r2SCAN meta-GGA gives CdBi2O [Pmna] (wavelength: 633, thickness: 10) an average C_abs/V of a small sphere in water (λ = 400–700 nm) of 12.9 μm² per μm³, an average C_abs/V of a small sphere in water (λ = 700–1350 nm) of 2.2 μm² per μm³ and a mean imaginary relative permittivity ε″ due to interband transitions in the 800–2500 nm range of 68.2.